* ThPo2Cl2 (space group C2/m, no. 12): r²SCAN+rVV10 field gradient Vzz (Th) -8.06 ×10²¹ V/m², field gradient's asymmetry (Th) 0.33, quadrupole coupling size (Th) 606 MHz, highest NQR line (Th) 178 MHz, field gradient Vzz (Cl) 4.65 ×10²¹ V/m², field gradient's asymmetry (Cl) 0.70
* Ti4AgZn (space group P4/mmm): DFT-PBEsol formation energy -0.1 eV/atom